Within r2SCAN meta-GGA, weberite-type Ag₂MgInF₇ (remark: has imaginary modes) is found to have a most imaginary phonon frequency of -40 cm⁻¹, a maximum phonon frequency of 588 cm⁻¹ and a frequency of the uppermost LO branch as q → 0 of 588 cm⁻¹.